DFT results

Compound	Space group	Case	Method	Remark	Donor level below the CBM [eV]	Trap depth of the deepest defect level, relative to the nearest band edge [eV]
CuHg2AlS4	I-4	interstitial H	a hydrogen-like model (on r2SCAN's band mass)	a hydrogen-like estimate	0.01	0.01